At the HSE06 level, CsRb2InP2 (space group Ibam) shows a theoretical smallest direct band-gap energy E_g,dir of 1.30 eV and a theoretical band gap with SOC of 1.30 eV.
According to r2SCAN+U, cubic RbMnF3 (calculated at 300 K) has a lattice heat conductivity of 2.7 W/(m·K), a κ_lat without phonon-isotope scattering of 2.7 W/(m·K), a lattice thermal conductivity including grain-boundary scattering (100 nm grains) of 2.4 W/(m·K), a phononic thermal diffusivity of 1.1 mm²/s, a C_V per unit volume of 2.47 MJ/(m³ K) and an anharmonic phonon linewidth as a percentage of phonon frequency (weighted by heat capacity) of 5.0.
At the GGA-PBEsol level, MnAl2 (space group P4/mmm) (fixed MnGa2 cell) shows a theoretical electronic band gap of 0.00 eV.
At the r2SCAN+rVV10 level, the (0001) surface plane of AgSn2TeS3 (space group R-3m) (a half-occupied layer of Sn termination above Te, from the bulk band edges) shows a surface electron affinity χ of 4.76 eV.
According to DD-PBE0, CS2 (space group Pa-3) (pressure: 2 GPa) has a theoretical minimum direct energy gap of 5.007 eV.
According to r²SCAN, Zr6Pd7Al16 (space group Fm-3m) has a shear modulus of elasticity of 90.1 GPa, an E of 223 GPa, a Poisson's ratio of 0.24, a crystallographic density D_x of 6.05 g/cm^3, a modulus of hydrostatic compression of 141 GPa and a universal anisotropy index A^U of 0.07.
According to r²SCAN, K2Pd(SCN)4 (space group P2_1/c) has a main component V_zz of the EFG tensor at K of -1.28 ×10²¹ V/m², a η of the EFG at K of 0.80, a magnitude of e²qQ/h at the K site of 1.87 MHz and a frequency of the uppermost K NQR line of 1.03 MHz.
At the HSE06+SOC level, Ba3Mg2Sb4 (space group C2/m) shows an undoped electrical conductivity over relaxation time along the best-conducting direction at 300 K of 6.9 ×10¹⁸ per Ω m s, an undoped electrical conductivity over relaxation time along the best-conducting direction at 600 K of 13 ×10¹⁸ per Ω m s, an undoped electrical conductivity over relaxation time along the best-conducting direction at 900 K of 19 ×10¹⁸ per Ω m s, an intrinsic conductivity per relaxation time σ/τ at 300 K along the second most conductive axis of 4.6 ×10¹⁸ per Ω m s, an intrinsic conductivity per relaxation time σ/τ at 600 K along the second most conductive axis of 8.4 ×10¹⁸ per Ω m s and an intrinsic conductivity per relaxation time σ/τ at 900 K along the second most conductive axis of 12 ×10¹⁸ per Ω m s.